First-principles data

At the r²SCAN level, EuYSi4N7 (P63mc, no. 186) shows an electron mass m* in the basal (ab) plane of 0.60 m_e and an electron effective mass along the c axis of 0.39 m_e.

According to r2SCAN+rVV10, C10H14N8O4S2 (P21/c, no. 14) has an electron effective mass along a direction 5° from the reciprocal axis c* of 2.8 m_e, a me* at 5° from a of 5.8 m_e and an effective electron mass in the b direction of 7.5 m_e.

At the r²SCAN level, Cu2CdGeTeS3 (Cm, no. 8) shows an electron effective mass along a direction 3° from the reciprocal axis c* of 0.12 m_e, an effective electron mass in the b direction of 0.14 m_e and a me* at 3° from a of 0.15 m_e.

According to r2SCAN+rVV10, AgSO3F (C2/m, no. 12) has a me* (19° from [10−1]) of 0.53 m_e, a me* (19° from [101]) of 0.56 m_e and an effective electron mass in the b direction of 0.60 m_e.